Formula & Space group & Theory & Result \\
\hline
Zr$_2$Fe$_5$SiB$_2$ & Pm & r2SCAN & occupation n_4d per Zr atom 3.1; Zr 4d-band center vs. E$_F$ (occupied states) -2.77 eV; occupation n_3d per Fe atom 6.9; Fe 3d-band center vs. E$_F$ (occupied states) -2.09 eV; occupation n_3p per Si atom 3.0; Si 3p-band center vs. E$_F$ (occupied states) -4.01 eV \\
GaHf$_3$N$_2$ & P6$_3$/mmc & r2SCAN & heat of formation -1.4 eV atom⁻¹ \\